DFT results

- tetragonal Ru<sub>2</sub>RhNiAl<sub>4</sub> (#99): MACE-MPA-0 (machine-learned potential) compression modulus 186 GPa
- tetragonal BaLa<sub>2</sub>ZnO<sub>5</sub> (#140), Ba<sub>La</sub> center: r2SCAN with HSE06 band edges (remark: further charges may be stable) number of unpaired electrons in the 0 charge state 1, number of unpaired electrons in the -1 charge state 0.00
- monoclinic CsKRuF<sub>6</sub> (#8): r2SCAN shifted to the HSE06 gap long-wavelength index of refraction 1.57, ion-clamped dielectric constant 2.46, refractive index at 589 nm 1.59, long-wavelength refractive-index anisotropy 0.035, Δn(589 nm) 0.037, photon energy at which the direct absorption coefficient reaches 1 μm⁻¹ 4.13 eV
- tetragonal Y<sub>4</sub>SbTe<sub>7</sub> (#115): r2SCAN+rVV10 principal EFG component V<sub>zz</sub> at the Sb site -40.4 ×10²¹ V/m², Sb quadrupolar asymmetry parameter η<sub>Q</sub> 0.00, Sb quadrupolar coupling magnitude 531 MHz, highest Sb NQR frequency 159 MHz
- orthorhombic K<sub>2</sub>EuBr<sub>4</sub> (#55): HSE06 theoretical E<sub>g</sub>^dir 3.23 eV
- monoclinic Ba<sub>6</sub>Ca<sub>3</sub>Mg (#11): r2SCAN principal EFG component V<sub>zz</sub> at the Mg site -0.33 ×10²¹ V/m², Mg quadrupolar asymmetry parameter η<sub>Q</sub> 0.07, Mg quadrupolar coupling magnitude 1.60 MHz, highest Mg NQR frequency 0.479 MHz
- IrPd3 (I4/mmm): r2SCAN absorptive part of the interband relative permittivity at 0.5 eV 119, absorptive part of the interband relative permittivity at 0.75 eV 153, absorptive part of the interband relative permittivity at 1 eV 104, absorptive part of the interband relative permittivity at 1.25 eV 60, absorptive part of the interband relative permittivity at 1.5 eV 40, absorptive part of the interband relative permittivity at 2 eV 27
- tetragonal SrAmTiO<sub>4</sub> (#107): r2SCAN+U formation energy -3.30 eV/atom
- tetragonal In<sub>2</sub>N (#141): PBEsol (remark: without LO-TO splitting) ω<sub>max</sub>(Γ) 414 cm-1
- tetragonal Y<sub>2</sub>Sb (#139): r2SCAN+rVV10 total spin magnetization with SOC 1.19 μB per formula unit
- tetragonal FePt<sub>2</sub>Be (#123): r2SCAN real part of the relative permittivity at 633 nm -0.42, absorptive part ε<sub>2</sub> of the complex permittivity for 633 nm light 21
- SrMoO4 (P21/c), La on Sr's site: r2SCAN with HSE06 band edges (remark: further charges may be stable) luminescence band width at 300 K for capture of a hole by the defect with charge 0 0.73 eV
- tetragonal IrRh<sub>2</sub>Al<sub>3</sub> (#123): HSE06 single-crystal elastic constant C33 395.0 GPa, single-crystal elastic constant C44 125.4 GPa, Poisson's ratio (Voigt–Reuss–Hill average) 0.269, longitudinal wave speed c<sub>L</sub> in a polycrystal 6.291 km s⁻¹, isotropic aggregate V<sub>S</sub> 3.536 km s⁻¹, elastic Debye temperature θ<sub>D</sub> 496.4 K
- rhombohedral Ge<sub>4</sub>As<sub>2</sub>Te<sub>7</sub> (#166), p-type carriers: r2SCAN + SOC (remark: The undoped crystal's own electrons and holes change the coefficient by 10 μV/K or more up to 10¹⁸ per cm³ at 300 K, up to 10¹⁹ at 600 K and up to 10²⁰ at 900 K, and the second set's often at heavier doping and lower temperature too. Those values hang on the gap, and on giving electrons and holes the same relaxation time. r2SCAN can close a real gap) thermoelectric power (TEP) at 300 K with doping of 1e+19 per cubic centimetre 110 μV K⁻¹, thermoelectric power (TEP) at 300 K with doping of 1e+21 per cubic centimetre 32 μV K⁻¹
- monoclinic Bi<sub>2</sub>CuTiO<sub>6</sub> (#14): r2SCAN cell volume per atom 12.3 Å^3/atom
- orthorhombic Sr<sub>2</sub>CaAs<sub>2</sub> (#72), calculated at 300 K: r2SCAN+rVV10 κ<sub>L</sub> ∥ a (within one 100 nm grain) 1.4 W/m·K, κ<sub>L</sub> along b in a single 100 nm grain 1.0 W/m·K, c-axis lattice thermal conductivity of a single 100 nm grain 1.5 W/m·K